Within r²SCAN, CuZn2AlS4 (I-42m) (remark: signs depend on the cell's orientation) is found to have an electrons' part of the Pockels coefficient (r41) of 0.30 pm/V and an electrons' part of the Pockels coefficient (r63) of 0.30 pm/V.